Computed values

When ordered CdTe0.8S0.2 (Imm2) is calculated with HSE, the calculated energy gap is 1.37 eV.

When the neutral In vacancy (VIn) (next to 3 N) in In5N2PAs2 (Imm2) (30-atom cell) is calculated with vdW-DF2, the near-Fermi-level density of states (DOS, window half-width ≈ 0.4 eV) is 0.346 states/eV per atom.

We ran r2SCAN+D3(BJ) on melilite-type Ba2MgGe2O7 (remark: doubtful: it includes the strain energy of another functional's geometry) and found that its formation energy from the elements is -2.64 eV/atom.

When Mo4IrRhCu2 (P4/mmm) is calculated with GGA-PBEsol, the C33 is 397.5 GPa, the C44 is 129.4 GPa and the ν (Hill average) is 0.368.

When ordered Hf0.25Zr0.75Fe2 (R3m) is calculated with r²SCAN, the ρ × λ (worst axis) is 16.0 ×10⁻¹⁶ Ω m² and the current spin polarization is 1 %.

We ran r²SCAN on SrAu9Bi2 (R-3m) and found that its formation energy from the elements is -0.23 eV/atom.

We ran r2SCAN+U on ZnCr2TiO6 (R3) and found that its E_above_hull is 70 meV/atom and its density is 5.19 g/cc.

When ordered Na0.5Li0.5O (P63/mmc) is calculated with r²SCAN, the mh* (ab plane) is 3.5 m_e and the hole mass parallel to the c-axis is 5.0 m_e.

We ran r²SCAN on FeIr4 (I4/m) and found that its formation energy from the elements is -0.08 eV/atom.

We ran r²SCAN on Hf on Al's site next to N on O's site in rhombohedral LaAlO3 (R-3c) and found that its binding energy for (Hf(Al)–N(O))^{••} formed from Hf(Al)^{•} + N(O)^{•} (positive means attraction) is -0.30 eV and its binding energy for (Hf(Al)–N(O))^{×} formed from Hf(Al)^{•} + N(O)′ (positive means attraction) is 0.45 eV.

When RbNa2SbBr6 (R3) is calculated with r2SCAN+rVV10, the atomic volume is 33.0 A^3/atom.

When DyNiSi2 (Cmcm) is calculated with r²SCAN, the formation energy from the elements is -0.89 eV/atom.

When the VNi5(100) surface (Cmmm) (3.5 Å film) is calculated with r2SCAN+rVV10, the near-Fermi-level density of states (DOS, window half-width ≈ 0.2 eV) is 1.281 states/eV per atom.

When CuFe2O4 (P4122) is calculated with r2SCAN+U, the modulus of elasticity in shear is 61 GPa and the Young's modulus of elasticity is 166 GPa. In the lab, CuFe2O4 (phase not stated) shows a Young's modulus of 150 GPa (298 K, approximate).

When TiTa2O7 (I-4m2) is calculated with r2SCAN+rVV10, the atomic volume is 13.0 A^3/atom.

When BaAu2As2 (C2/m) is calculated with r²SCAN, the CIELAB lightness L* is 68, the CIE a* is 0.00, the colour coordinate b* is -3 and the C* value in CIELAB color space is 3.